Simulation summary

| compound | method | unscreened plasma frequency ω_p from the r²SCAN functional [eV] |
|---|---|---|
| rock salt thorium nitride | the bands' velocities (r2SCAN, with PBEsol's spin-orbit correction) | 6.72 |